## Ca2GaSi3 (Fmmm)
r2SCAN meta-GGA results
volume of the conventional unit cell: 996.0 Å³
number of formula units Z: 8

## cubic RuH3 (Pm-3m)
WC results
cell volume V (4 atoms): 21.94 Å³
volume per atom: 5.485 Å³

## WC-type TaC (P-6m2)
MACE-MPA-0 (machine-learned potential) results
conventional cell volume (2 atoms): 23.20 Å³

## tetragonal BaMg2AgAu (I4mm)
SOGGA results
volume of the unit cell (10 atoms): 247.5 Å³
volume per atom: 24.75 Å³

## orthorhombic Ca2Co4B4ON (Cmmm)
DFT (PBEsol) results
unit cell volume: 242.5 Å³
number of formula units Z: 2

## trigonal Sc3C2 (P-3m1)
r²SCAN+SOC results
unit cell volume: 83.32 Å³
number of formula units Z: 1

## Mg2Cd5Te7 (Imm2)
DFT (PBEsol) results
volume of the unit cell (28 atoms): 950.1 Å³
volume per atom: 33.93 Å³

## monoclinic CdHg2Zn3O6 (Cm)
DFT (PBEsol) results
conventional cell volume (Z = 2): 339.3 Å³